First-principles data

CdZnSn2Sb4 (space group I-4, #82) was studied in DFT (r2SCAN), where its magnetic moment per formula unit equals 0.00 μB.
Within PBEsol+D3(BJ), UPd2Sn3 (space group P6/mmm, #191) (remark: not the ground state) is found to have a magnetic moment per formula unit of 2.87 μB.